DFT results

MACE-MPA-0 (machine-learned potential) gives Si4 Ti1 W1 (space group F222, no. 22) a volume of the unit cell of 328.2 Å³ and a number of atoms in the cell of 24.
GGA-PBEsol predicts that cubic ScF3 has a unit cell volume of 64.67 Å³ and a number of atoms in the cell of 4.